DFT results

With r2SCAN+rVV10, we obtain for BaZnBi2 (I4/mmm) a percent expansion of the a axis for 1% volume expansion of 0.21 and a percent expansion of the c axis for 1% volume expansion of 0.58.

Calculations on monolayer MoTe2 on Ta(111) with r2SCAN+rVV10 yield a work per unit area to rigidly separate the interface of 1.607 J m⁻², a vertical separation dz at the interface of 2.30 Å, a WF of the contact of 3.907 eV and a shift of the vacuum level caused by the 2D overlayer of 0.379 eV.

Calculations on monoclinic Mg4Y2C3Se (P21/m, monoclinic) with DFT-r2SCAN yield a density of 3.37 g/cm^3, an energy relative to competing phases of 75 meV per atom, a cohesive energy Ec of 4.54 eV atom⁻¹ and a total DOS at the Fermi energy of 0.27 per eV per atom.

Calculations on Y on Si's site in amorphous SiO2 with DFT-HSE06 (remark: this method failed its lab check; a learned potential made the glass; HSE06 spreads holes too much in silica) yield a standard deviation of the thermodynamic transition level ε(0/-1) with respect to the VBM, over sites of 0.39 eV.

With DFT-r2SCAN, we obtain for a tetragonal In3Sr5(101) slab (I4/mcm, tetragonal) (top layer Sr, then Sr and In) a workfunction of 2.5 eV.

With DFT-r2SCAN, we obtain for a tetragonal Mo4Ta(121) slab (I4/m, tetragonal) a workfunction of 3.9 eV.

With DFT-r2SCAN, we obtain for tetragonal InPt3Y2Si4 (P-4m2, tetragonal) an average volume of yttrium atoms by Bader partitioning of 15.3 Å³, an average volume of platinum atoms by Bader partitioning of 25.3 Å³, an average volume of indium atoms by Bader partitioning of 17.7 Å³ and an average volume of silicon atoms by Bader partitioning of 13.8 Å³.

Calculations on monoclinic IrInO4 (P2/c, monoclinic) (calculated at 600 K) with DFT-r2SCAN yield a phonon frequency below which 50% of the heat is carried of 68 1/cm and a phonon frequency below which 90% of the heat is carried of 172 1/cm.

Calculations on rhombohedral MoN12 (R-3, rhombohedral) with DFT-r2SCAN yield a density of 1.89 g/cm^3 and a cohesive energy Ec of 4.89 eV atom⁻¹.

Calculations on the AlSb0.5P0.5/GaSb0.6875As0.3125 heterojunction on InP(001) with HSE06 + spin-orbit coupling yield an Ev(AlP0.5Sb0.5) - Ev(GaAs0.3125Sb0.6875) of -0.745 eV, a computed bandgap of AlSb0.5P0.5 of 1.387 eV and a computed bandgap of GaSb0.6875As0.3125 of 0.652 eV.

With r2SCAN+rVV10, we obtain for monoclinic C14H18I2N2 (P21/c, monoclinic) a volume of 11 Å^3/atom.

With r2SCAN+rVV10, we obtain for Rb3YSc2Se6 (C2/m) a ΔEf of -1.9 eV atom⁻¹.

Calculations on beta-USi2 ((10-10) plane strained biaxially by +3%, remaining dimensions unchanged) with DFT-r2SCAN (remark: doubtful: the cell isn't fully relaxed) yield a computed energy gap of 0.0 eV.

Calculations on Si6GeC5 (P31m) with DFT-HSE06 yield a lowest optical-branch frequency at the BZ center (negative for an imaginary mode) of 189.4 1/cm.

With DFT-HSE06, we obtain for the (100) surface of Ag2ClBr (Fmm2) (11.2 Å film) a mean nearest-neighbor separation of 2.566 Å, a slab thickness d between the centres of the outermost atoms of 9.979 Å and a shortest interatomic contact of 2.455 Å.

With r2SCAN+rVV10, we obtain for tetragonal NiSc2La (P4/mmm, tetragonal) a volume of 22 Å^3/atom.

Calculations on S on the Sn site in monoclinic SnGeS3 (P21/c, monoclinic) with DD-RSH-CAM (remark: further charges may be stable) yield a (0/+2) thermodynamic transition level above the valence band edge of 0.33 eV and a (0/+2) thermodynamic transition level below the conduction band edge of 2.12 eV.

Calculations on orthorhombic TmPS (Pnma, orthorhombic) (calculated at 600 K) with DFT-r2SCAN yield a 50% quantile of the κL-weighted phonon frequency distribution for a 100 nm grain size of 78 1/cm and a 90% quantile of the κL-weighted phonon frequency distribution for a 100 nm grain size of 197 1/cm.

Calculations on p-type carriers in trigonal VNbCaO6 (P-31c, trigonal) with HSE06 + spin-orbit coupling yield a Seebeck coefficient at 300 K and a carrier concentration of 1e+18 cm⁻³ of 733 uV/K, a Seebeck coefficient at 300 K and a carrier concentration of 1e+19 cm⁻³ of 535 uV/K, a Seebeck coefficient at 300 K and a carrier concentration of 1e+20 cm⁻³ of 338 uV/K and a Seebeck coefficient at 300 K and a carrier concentration of 1e+21 cm⁻³ of 151 uV/K.

With DFT-r2SCAN, we obtain for Hf2CS MAX phase (P63/mmc, hexagonal) a volume of 15 Å^3/atom.

With DFT-r2SCAN, we obtain for orthorhombic ZnGeO3 (Amm2, orthorhombic) (+2.4% [010] uniaxial strain) a static k value of 7.

Calculations on C10H6F6N2O2 (P-1) (at 6 GPa) with r2SCAN+D3(BJ) yield a computed energy gap of 2.8 eV.

Calculations on cubic La6Sb4O12Se3 (Fd-3m, cubic) with DFT-r2SCAN yield an energy separation ΔE to the next valence band of 0.95 eV.

Calculations on CsCl-type CoSi (Pm-3m) with PBEsol+SOC yield a net spin moment of 0.2 Bohr magnetons per atom.